Computed values

DFT (r2SCAN) gives Y3Mg3PdCuZn (P-6) a hyperbolic bandwidth of 0.00 eV and an average imaginary part of the interband relative permittivity (800–2500 nm) of 38.

DFT (r2SCAN) predicts that YZrCu4 (Pmmm) has a hyperbolic bandwidth of 0.00 eV and an average imaginary part of the interband relative permittivity (800–2500 nm) of 52.

DFT (r2SCAN) gives Pd8InP2 (C2/m) a hyperbolic bandwidth of 0.00 eV and an average imaginary part of the interband relative permittivity (800–2500 nm) of 39.

DFT (r2SCAN) predicts that Ag4Zn5Al2 (P2/m) has a hyperbolic bandwidth of 0.00 eV and an average imaginary part of the interband relative permittivity (800–2500 nm) of 62.

DFT (r2SCAN) gives Na3Ba7Pd2 (Cmmm) a hyperbolic bandwidth of 0.00 eV and an average imaginary part of the interband relative permittivity (800–2500 nm) of 24.

r2SCAN+rVV10 gives Ag3Br2Cl2 (P-1) a hyperbolic bandwidth of 1.18 eV and an average imaginary part of the interband relative permittivity (800–2500 nm) of 11.

DFT (r2SCAN) predicts that Sc2Cu6Al (P-3m1) has a hyperbolic bandwidth of 0.00 eV and an average imaginary part of the interband relative permittivity (800–2500 nm) of 53.

DFT (r2SCAN) predicts that BaMg6In4 (P-6m2) has a hyperbolic bandwidth of 0.00 eV and an average imaginary part of the interband relative permittivity (800–2500 nm) of 46.